Computed values

Q: What does PET-OMat-S (machine-learned potential) give for Pd7PtGe4Si4 (Pm)?
A: The unit cell volume (16 atoms) is 254.4 Å³.